First-principles data

Formula, Symmetry, measured, Method, Remark, Computed band gap [eV]
YInS2, R-3m, -, r2SCAN+rVV10, -, 1.21
CsGeORbS₂, C2/m, -, HSE06, -, 4.07
Cu₆Ge₂La, P4/mmm, -, r²SCAN, -, 0.00
BiNdRb₂S₄, P2/m, -, HSE06, 4f levels left out, 2.71
BeHg₃Mg₂Se₃Te₃, Cm, -, HSE06, -, 0.96
AuCl₄Li, C2/c, -, HSE06, -, 3.07
Al₄O₈Si, C2/m, "Al4O8Si (mullite, Pbam): band gap 7.7 eV (single crystal, 2:1-mullite)", GW (G₀W₀@r2SCAN), -, 8.17
AsBi₅Ga₆, R3, -, optB88-vdW, -, 0.00
Cs₂O₁₂Te₃Zr, R-3m, -, HSE06, -, 3.51
cubic Laves phase Ir₂Th, -, "band gap 0 eV (a metal, no gap)", r²SCAN, -, 0.00
Ba₃O₁₆P₄Sc₂, P2₁/c, -, HSE06, -, 6.81
AsCuF₆, C2/m, -, HSE06, -, 1.15